DFT results

Task: estimate the DFT-r2SCAN result for amorphous Ga0.8Ba0.2O1.4 on InAs (remark: a learned potential made the glass; this method failed its lab check).
Answer: ρ (insulator) 4.841 g/cm3 and high-frequency dielectric constant of the insulator 3.174

Task: estimate the DFT-r2SCAN result for an amorphous Sm0.9Ta0.1O1.6 gate dielectric on GaN (remark: a learned potential made the glass).
Answer: ρ (insulator) 7.264 g/cm3 and high-frequency dielectric constant of the insulator 4.015

Q: What does DFT-r2SCAN give for an amorphous InTaO4 gate dielectric on 1L-MoS2 (remark: a learned potential made the glass; this method failed its lab check)?
A: The ρ (insulator) is 7.281 g/cm3 and the high-frequency dielectric constant of the insulator is 4.135.

Q: What does DFT-r2SCAN give for an amorphous ScO0.91N0.39 gate dielectric on 4H-SiC (remark: a learned potential made the glass)?
A: The ρ (insulator) is 3.66 g/cm3 and the high-frequency dielectric constant of the insulator is 5.08.